- Cs2ZrBr6 [P-3m1]: DFT-LDA unit cell volume (9 atoms) 281.9 Å³, volume per atom 31.33 Å³
- Cs2LiCmAt6 [Fm-3m]: r2SCAN+rVV10 unit-cell volume 1849 Å³, number of atoms in the cell 40
- TiFe2In [P4/mmm]: DFT (PBEsol) unit cell volume (4 atoms) 53.95 Å³
- AlBN2 [P-4m2]: DFT (PBEsol) unit-cell volume (4 atoms) 32.27 Å³, volume per atom 8.067 Å³
- BaSrOS [P4/mmm]: DFT-LDA unit cell volume 95.70 Å³, number of atoms in the cell 4
- Zn6SSe2Te3 [Pm]: r2SCAN meta-GGA cell volume V (12 atoms) 299.4 Å³, volume per atom 24.95 Å³
- CSi3 [P3]: DFT (PBE) cell volume V (Z = 3) 179.6 Å³
- NiMn2TiO6 [R3]: PET-OMat-S (machine-learned potential) volume of the unit cell (hexagonal axes, 30 atoms) 316.8 Å³, volume per atom 10.56 Å³